First-principles data

compound; space group; method; result
Cs3RhF6; R-3; PBEsol; "cell volume V (hexagonal axes) 628.7 Å³; number of formula units Z 3"
Yb2Si2O7; C2/m; r²SCAN; "cell volume V 278.3 Å³; number of formula units Z 2"
ordered In0.2Ga0.8As; I-4; PBEsol; cell volume V (20 atoms) 474.1 Å³
FrLuTe2; P63/mmc; r2SCAN+SOC; cell volume V (Z = 2) 312.6 Å³
Sr3Cu2O5; Immm; r²SCAN; cell volume V (20 atoms) 279.0 Å³
KAgBr2; P-3m1; r²SCAN; "cell volume V 117.3 Å³; number of formula units Z 1"
NaAgPdH4; I-4m2; SevenNet-0 (machine-learned potential); "cell volume V 157.7 Å³; number of atoms in the cell 14"
B7N4Sb3; I-4m2; PBEsol; cell volume V (28 atoms) 302.1 Å³
Y2Co2CIn2; C2/m; PET-OMat-S (machine-learned potential); "cell volume V (Z = 2) 265.2 Å³; volume per atom 18.94 Å³"
TiCoGe; P-62m; PBEsol; "cell volume V (Z = 3) 119.4 Å³; volume per atom 13.26 Å³"
BiRuO3; R3c; MACE-MPA-0 (machine-learned potential); cell volume V (hexagonal axes, 30 atoms) 383.6 Å³
MoW3Au8; Imm2; MACE-MPA-0 (machine-learned potential); "cell volume V 401.5 Å³; number of formula units Z 2; volume per atom 16.73 Å³"
CoCu; P63/mmc; MEAM (force field); cell volume V (4 atoms) 46.42 Å³
cubic La2O3; Ia-3; r²SCAN; cell volume V (Z = 16) 1474 Å³
TiCu3Zn4; P4/mmm; MS-PBEl; "cell volume V 106.1 Å³; number of atoms in the cell 8"
RbLiGeF6; P312; r²SCAN; "cell volume V 137.6 Å³; number of atoms in the cell 9; volume per atom 15.29 Å³"
Ca2RhPtP2; Pmc21; r²SCAN; "cell volume V 210.6 Å³; number of formula units Z 2; volume per atom 17.55 Å³"
V6RuMo; Amm2; MACE-MPA-0 (machine-learned potential); "cell volume V 221.1 Å³; number of atoms in the cell 16"
infinite-layer CaCuO2; -; optB86b-vdW; "cell volume V 46.68 Å³; number of formula units Z 1"
TaS3; P21/m; rev-vdW-DF2; "cell volume V 144.5 Å³; number of formula units Z 2"
AgInC4N4; P-43m; LDA; "cell volume V (10 atoms) 242.9 Å³; volume per atom 24.29 Å³"
ordered Ga0.5Al0.5P; Cm; r²SCAN; "cell volume V 490.0 Å³; number of atoms in the cell 24"
Rb4H3Cl; Pm-3m; PET-OMAD-S (machine-learned potential); "cell volume V 241.1 Å³; number of formula units Z 1"
MnFeSi; P-62m; PBEsol; cell volume V (Z = 3) 103.1 Å³
InNbS2; P-6m2; r2SCAN+rVV10; "cell volume V 81.68 Å³; number of formula units Z 1"
Sr2Au; Fm-3m; LDA; "cell volume V 409.2 Å³; number of formula units Z 4"
NiPd2Te2; Ibam; PBEsol; "cell volume V 359.2 Å³; number of formula units Z 4"
CsLuTeSe; R3m; PET-MAD-S 1.6 (machine-learned potential); "cell volume V (hexagonal axes, 12 atoms) 412.7 Å³; volume per atom 34.39 Å³"
CoAgSn4; P4/mmm; HSE06; cell volume V (6 atoms) 134.1 Å³
BaAl2H2; P-3m1; HSE06; "cell volume V 92.06 Å³; number of atoms in the cell 5"
β-GaN; -; MACE-MPA-0 (machine-learned potential); "cell volume V (Z = 4) 93.44 Å³; volume per atom 11.68 Å³"
V2NF; P21/c; r²SCAN; "cell volume V 166.9 Å³; number of formula units Z 4"